Calculations on V3Zn6Al2Ga (space group No. 12) (-0.75% biaxial strain in the (001) plane) with PBEsol+DMFT yield a Sommerfeld parameter γ of 13.69 mJ/(mol K²).
With PBEsol+DMFT, we obtain for the (10-10) surface of Ti5Co (space group No. 194) (4.7 Å film) a Sommerfeld parameter γ of 32.844 mJ/(mol K²).
With PBEsol+DMFT, we obtain for Zr2CoSb (space group P21/m) a Sommerfeld parameter γ of 7.736 mJ/(mol K²).
With PBEsol+DMFT, we obtain for Ti3TaCN (space group No. 38) a Sommerfeld parameter γ of 7.326 mJ/(mol K²).
With PBEsol+DMFT, we obtain for La2PtNiZn4 (space group Amm2) a Sommerfeld parameter γ of 8.608 mJ/(mol K²).
With PBEsol+DMFT, we obtain for Nb8Co4SnSb3 (space group No. 8) a Sommerfeld parameter γ of 38.99 mJ/(mol K²).
With PBEsol+DMFT, we obtain for BaCuTeO6 (space group P312) a Sommerfeld parameter γ of 11.907 mJ/(mol K²).
With PBEsol+DMFT, we obtain for Rh4NiCu5 (space group P3m1) (-1% biaxial strain in the (0001) plane) a Sommerfeld parameter γ of 44.05 mJ/(mol K²).